PaMnGe [No. 12] by r²SCAN → magnetic moment per formula unit 0.00 μB
BeZnSi2As4 [C2] by HSE → magnetic moment 0.00 μB/formula unit
CeFe3Rh12 [No. 166] by r²SCAN → total magnetic moment 0.00 μB per formula unit
YMn2B6 [No. 71] by r²SCAN → total spin moment 0.00 μB/formula unit
CrAu8Ag2 [No. 2] by GGA-PBEsol (remark: not the ground state) → net moment 3.83 μB/formula unit
Hf2TiO6 [P21/c] by r2SCAN+rVV10 → magnetic moment 0.00 μB per formula unit
CaOsBH [No. 129] by r²SCAN → magnetic moment 0.00 μB/formula unit
CrMnTe2 [No. 164] by DFT-LDA → net magnetic moment 7.34 μB/formula unit
Cu2InAlSeS3 [No. 1] by r²SCAN → total spin moment 0.00 μB per formula unit
AgCuMn2As2 [No. 115] by GGA-PBE (remark: another spin order may be lower) → total spin moment 6.42 μB/formula unit
Zn2BeO3 [Imm2] by r2SCAN+rVV10 → net moment 0.00 μB/formula unit
Al3Te5 [No. 51] by r²SCAN → net magnetic moment 0.00 μB/formula unit
ZnSBr2 [P2] by r²SCAN → total magnetic moment 0.00 μB per formula unit
KCr2P2 [No. 139] by r2SCAN+rVV10 → magnetic moment per formula unit 0.00 μB
Sr23ZnNi24O72 [Cm] by r2SCAN+U → magnetic moment 0.00 μB/formula unit
Mg13Se7S6 [No. 148] by GGA-PBEsol → total magnetic moment 0.00 μB/formula unit
Ta4RePt2 [No. 139] by r²SCAN → net magnetic moment 0.00 μB/formula unit
Fe3Mn6GeSi2 [No. 164] by GGA-PBEsol (remark: another spin order may be lower) → magnetic moment 6.53 μB/formula unit
V3Tc2O10 [No. 136] by r2SCAN+U → magnetic moment per formula unit 0.00 μB
FeNiB2 [No. 59] by r²SCAN → net magnetic moment per f.u. 0.00 Bohr magnetons
Mn3B4 [No. 71] by r2SCAN+D3 → net magnetic moment 6.96 μB/formula unit
Hf3Ni4As4 [No. 6] by r2SCAN+rVV10 → net moment per formula unit 0.00 μB
CoRhNiAg [No. 35] by HSE12s (remark: another spin order may be lower) → total spin moment 3.68 μB per formula unit
Sm2Pt2Sb [No. 127] by GGA-PBE (remark: 4f moments left out) → net magnetic moment 0.00 μB per formula unit